Simulation summary

- Kr (Fm-3m, #225), at 1.5 GPa: TASK (remark: doubtful) direction-averaged hole mass mh (harmonic mean) 1.922 m_0
- RbBrF2 (P63/mmc): AM05 direction-averaged hole mass mh (harmonic mean) 3.147 m_0, elastic constant C11 23.59 GPa, elastic constant C12 12.14 GPa, elastic constant C13 15.10 GPa, elastic constant C33 28.88 GPa